- V2Cr3 (I4/mmm): r²SCAN+rVV10 unit cell volume (10 atoms) 118.9 Å³
- Zn5SSe3Te (Imm2): r²SCAN+rVV10 unit cell volume (20 atoms) 457.3 Å³, volume per atom 22.87 Å³
- antifluorite Rb2Se: DFT-PBEsol unit cell volume (Z = 4) 503.7 Å³, volume per atom 41.98 Å³
- rock salt GeS (Fm-3m): DFT-r2SCAN unit cell volume (Z = 4) 156.4 Å³
- La3H2FCl6 (Cm): SevenNet-l3i5+D3(BJ) (machine-learned potential) unit cell volume 537.3 Å³, number of atoms in the cell 24
- Cu2HfSe3 (C2/m): PET-OMat-S (machine-learned potential) unit cell volume 509.4 Å³, number of atoms in the cell 24
- MgNi4O8 (R3m): r²SCAN+U unit cell volume (hexagonal axes) 397.4 Å³, number of formula units Z 3
- PtMn3O7 (P21/m): PBE+U unit cell volume (Z = 2) 249.0 Å³
- AgAl (Pm-3m): DFT-r2SCAN unit cell volume 32.81 Å³, number of formula units Z 1, volume per atom 16.40 Å³
- Pb5Se4Te (P3m1): PET-OMat-S (machine-learned potential) unit cell volume (20 atoms) 771.0 Å³
- rock-salt ScBi (Fm-3m): rev-vdW-DF2 unit cell volume 220.6 Å³, number of atoms in the cell 8
- LaAg3Au (P21/m): DFT-r2SCAN unit cell volume (Z = 2) 215.3 Å³